Computed values

Compound & Symmetry & Functional & Result \\
\hline
Mg3Rh4Ti & R-3m, No. 166 & DFT-r2SCAN & nearest-neighbour Ti–Rh distance 2.57 Å; nearest-neighbour Mg–Rh distance 2.63 Å \\
AuLaPtSi2 & P4/nmm, No. 129 & DFT-r2SCAN & nearest-neighbour Pt–Si distance 2.43 Å; nearest-neighbour Au–Si distance 2.61 Å; nearest-neighbour La–Si distance 3.26 Å \\